Computed values

Crystal; Symmetry; Case; Theory; Remark; Result
ThP(100) on BiOBr(001); -; -; r2SCAN+rVV10; -; shortest interatomic distance across the interface 3.08 angstrom
rhombohedral Al2C3N6; R-3c, no. 167; Co-for-Al substitution, chemical potential limit: equilibrium with host decomposition phases; r2SCAN with HSE06 band edges; -; formation energy (EF = Eg/2) 0.78 eV
CuSbOS; P4/nmm; -; r²SCAN; -; "modulus of the antimony nuclear quadrupole coupling e²Qq/h 105 MHz; highest Sb NQR frequency 31.5 MHz; zz component of the O electric-field-gradient tensor in its principal axis system 0.019 ×10²¹ V/m²; quadrupole asymmetry parameter for oxygen 0.00; modulus of the oxygen nuclear quadrupole coupling e²Qq/h 0.012 MHz; highest O NQR frequency 0.004 MHz"
monoclinic C8H12MnN10O2; Cc, no. 9; -; r2SCAN+rVV10; -; "maximum integrated spin magnetization within an atomic sphere 4.20 μB; average spin splitting in the highest 1 eV of occupied states 0.005 eV; average spin splitting within 1 eV above the conduction band minimum 0.011 eV; altermagnetic stabilisation energy, min E_other − min EAM 0.5 meV per magnetic atom"
rhombohedral CrSe2; R3m, no. 160; -; r2SCAN+rVV10; -; "occupation n_3d per Cr atom 5.0; mean energy of the filled chromium 3d states measured from the valence band edge -2.03 eV; occupation n_4p per Se atom 4.3; mean energy of the filled selenium 4p states measured from the valence band edge -2.84 eV"
YNi3Au2; P6/mmm; -; DFT-LDA; -; near-Fermi-level density of states (DOS, window half-width ≈ 0.2 eV) 0.857 states/eV per atom
orthorhombic ordered Ba0.75Ca0.25O; Amm2, no. 38; -; r²SCAN; -; "E_hull 103 meV/atom; cohesive energy Ec 5.22 eV/atom; ρ_calc 5.34 g/cm³"
monoclinic Pb3Na2Cl8; C2/m, no. 12; -; r2SCAN+rVV10; -; "avg. Bader charge (Na) 0.89 e; avg. Bader charge (Pb) 1.31 e; avg. Bader charge (Cl) -0.71 e"
R-3m Bi3Se4(0001) on Fm-3m Rh(100), fit 3; -; -; r2SCAN+rVV10; -; "work of interfacial separation 2.63 J/m2; shortest interatomic distance across the interface 2.34 angstrom; contact potential -0.562 eV"
monoclinic C13H10N4Te5; C2, no. 5; biaxially strained by -1.5% in the (010) plane; HSE06+D3; -; "length of lattice vector a 19.17 angstrom; unit-cell edge length b 6.885 angstrom; lattice constant c 7.799 angstrom; ρ_calc 2.977 g/cm³; nearest-neighbor distance averaged over all atoms 1.294 angstrom; shortest bond length from C to its first coordination sphere 1.081 angstrom"
monoclinic GaIn2Ni7As2; C2/m, no. 12; -; r²SCAN; -; "absorptive part of the interband relative permittivity at 3 eV 12; absorptive part of the interband relative permittivity at 5 eV 7.5"
tetragonal Ir4Ru5; I4/mmm, no. 139; (100) facet, slab thickness = 4.0 Å; PBEsol+DMFT; -; computed E_gap 0.00 eV
tetragonal InRh2U2; P4/mbm, no. 127; -; DFT-LDA; -; "near-Fermi-level density of states (DOS, window half-width ≈ 0.2 eV) 2.361 states/eV per atom; spin polarisation of the electronic states near the Fermi level 45.44 %; highest spin moment of any atom 0.888 μB"
orthorhombic HfAlCuS4; Imma, no. 74; conduction-band electrons; r2SCAN with spin–orbit coupling; The undoped crystal's own electrons and holes change the coefficient by 10 μV/K or more up to 10¹⁸ per cm³ at 600 K and up to 10¹⁹ at 900 K, and the second set's often at heavier doping and lower temperature too. Those values hang on the gap, and on giving electrons and holes the same relaxation time. r2SCAN usually makes a gap too narrow. HSE06 gives these bands a gap of 1.08 eV; "largest ratio of power factor to scattering time at room temperature 3.2 ×10¹⁰ W/(m K² s); largest ratio of power factor to scattering time at 600 K 9.7 ×10¹⁰ W/(m K² s); largest ratio of power factor to scattering time at 900 K 19 ×10¹⁰ W/(m K² s)"
trigonal Eu2GeI6; P-31m, no. 162; -; r2SCAN+rVV10; -; "monolayer E_vac − E_VBM 4.25 eV; monolayer EA 2.91 eV; monolayer total magnetic moment 14 μB per formula unit; layer thickness between outermost atomic planes 3.57 angstrom; layer strain upon isolation from the bulk 0.0 %; basal spacing of the crystal 6.98 angstrom"
monoclinic CuBSeS; Cc, no. 9; H interstitial, under the most favorable growth conditions for the defect; r2SCAN with HSE06 band edges; -; "formation energy in the +1 charge state with the Fermi level at the valence band maximum 1.44 eV; formation energy in the -1 charge state with the Fermi level at the valence band maximum 2.83 eV"
orthorhombic ZrCuBa2Te5; Cmc21, no. 36; -; r2SCAN+rVV10; -; "zz component of the Cu electric-field-gradient tensor in its principal axis system 0.67 ×10²¹ V/m²; quadrupole asymmetry parameter for copper 0.76; modulus of the copper nuclear quadrupole coupling e²Qq/h 3.58 MHz; highest Cu NQR frequency 1.96 MHz; zz component of the Zr electric-field-gradient tensor in its principal axis system -5.23 ×10²¹ V/m²; quadrupole asymmetry parameter for zirconium 0.07"
tetragonal SnZnFe4Ta2; P4/mmm, no. 123; -; r2SCAN+rVV10; -; computed E_gap 0.00 eV
Li(110) on CoGa(110); -; -; r2SCAN+rVV10; -; "work of interfacial separation 2.03 J/m2; shortest interatomic distance across the interface 2.42 angstrom; contact potential -1.71 eV"
Ni(111) on LiYF4(101) (scheelite structure); -; -; r2SCAN+rVV10 with HSE06 band edges; -; electron barrier height 4.34 eV
monoclinic C6H12ClCuNO5; Cc, no. 9; -; r2SCAN+rVV10; -; computed direct gap Eg^dir 1.72 eV
monoclinic BiNdBa2O6; C2/m, no. 12; (11-1) facet, top layer Ba2O, then O, from the bulk band edges; r²SCAN; 4f levels left out; conduction band minimum below the vacuum level 1.78 eV
orthorhombic Ag2Pd3Sb; Cmmm, no. 65; -; PBEsol+DMFT; -; "largest long-lived d-shell local moment in the paramagnetic state 0.015 μB; largest instantaneous d-shell moment m_inst 0.651 μB; quasiparticle mass enhancement 1/Z 1.020"
monoclinic Zn4Pt2Y3; C2/m, no. 12; -; r²SCAN; -; E_f -0.80 eV/atom